Computed values

## ZnCO3(10-14) (R-3c) on a ScBO3(10-14) (R-3c) substrate
r2SCAN+rVV10 with HSE06 band edges results
ΔE_v (ZnCO3 relative to ScBO3): 0.57 eV
ΔE_c (ZnCO3 relative to ScBO3): 0.09 eV

## Pna21 MgSiN2(100) on P-3m1 SrZn2P2(10-11)
r2SCAN+rVV10 with HSE06 band edges results
ΔE_v (MgSiN2 relative to SrZn2P2): -2.43 eV
ΔE_c (MgSiN2 relative to SrZn2P2): 1.71 eV

## AlO2H(100) (Pnma) on a GeSe(100) (Pnma) substrate
r2SCAN+rVV10 with HSE06 band edges results
ΔE_v (AlO2H relative to GeSe): -3.03 eV
ΔE_c (AlO2H relative to GeSe): 3.49 eV

## PbTiO3(100) (P4mm) on a Ge(100) (Fd-3m) substrate
r2SCAN+rVV10 with HSE06 band edges results
ΔE_v (PbTiO3 relative to Ge): -2.41 eV
ΔE_c (PbTiO3 relative to Ge): -0.22 eV

## P63mc ZnO(10-10) on P-3m1 MgI2(01-11)
r2SCAN+rVV10 with HSE06 band edges results
ΔE_v (ZnO relative to MgI2): -0.907 eV
ΔE_c (ZnO relative to MgI2): -2.52 eV

## F-43m BAs(111)B on I41/amd ZrSiO4(100)
r2SCAN+rVV10 with HSE06 band edges results
ΔE_v (BAs relative to ZrSiO4): 4.89 eV
ΔE_c (BAs relative to ZrSiO4): 0.15 eV

## Cmc21 Y3GaO6(110) on I-42m NiSi3P4(102)
r2SCAN+rVV10 with HSE06 band edges results
ΔE_v (Y3GaO6 relative to NiSi3P4): -3.39 eV
ΔE_c (Y3GaO6 relative to NiSi3P4): 1.14 eV

## MgAl2O4(100) (Fd-3m) on an Al2O3(100) (C2/m) substrate
r2SCAN+rVV10 with HSE06 band edges results
ΔE_v (MgAl2O4 relative to Al2O3): -0.71 eV
ΔE_c (MgAl2O4 relative to Al2O3): -0.07 eV

## ZrS2(0001) (P-3m1) on a CaF2(111) (Fm-3m) substrate
r2SCAN+rVV10 with HSE06 band edges results
ΔE_v (ZrS2 relative to CaF2): 2.52 eV
ΔE_c (ZrS2 relative to CaF2): -5.30 eV

## InGaAs2(100) (P-4m2) [zincblende (110)] on a CdSnP2(110) (I-42d) substrate
r2SCAN+rVV10 with dielectric-dependent hybrid r2SCAN band edges results
remark: not checked against measurements
ΔE_v (InGaAs2 relative to CdSnP2): 0.43 eV
ΔE_c (InGaAs2 relative to CdSnP2): -0.27 eV

## Pnma TcP3(100) on C2/m Ga4GeO8(20-1)
r2SCAN+rVV10 with HSE06 band edges results
ΔE_v (TcP3 relative to Ga4GeO8): 3.98 eV
ΔE_c (TcP3 relative to Ga4GeO8): 0.69 eV

## Fm-3m GeTe(110) on Pnma CaZrO3(001)
r2SCAN+rVV10 with HSE06 band edges results
ΔE_v (GeTe relative to CaZrO3): 4.13 eV

## LaBr3(10-10) (P6_3/m) on an InP(110) (F-43m) substrate
r2SCAN+rVV10 with HSE06 band edges results
ΔE_v (LaBr3 relative to InP): -2.00 eV
ΔE_c (LaBr3 relative to InP): 1.02 eV

## Ia-3 Sc2O3(110) on P-4m2 Si3Ge(112) [diamond structure (110)]
r2SCAN+rVV10 with HSE06 band edges results
ΔE_v (Sc2O3 relative to Si3Ge): -3.61 eV
ΔE_c (Sc2O3 relative to Si3Ge): 1.25 eV

## GaSe(0001) (P6_3/mmc) on a P(010) (Cmce) substrate
r2SCAN+rVV10 with HSE06 band edges results
ΔE_v (GaSe relative to P): -0.84 eV
ΔE_c (GaSe relative to P): 0.56 eV

## AlP(100) (F-43m) on a Na2S5(011) (Pnma) substrate
r2SCAN+rVV10 with HSE06 band edges results
ΔE_v (AlP relative to Na2S5): -0.582 eV
ΔE_c (AlP relative to Na2S5): -1.10 eV